CaNb3S6 in P6322 by r²SCAN => mean Bader basin volume (Ca) 14.1 Å³, mean Bader basin volume (Nb) 13.1 Å³, mean Bader basin volume (S) 26.0 Å³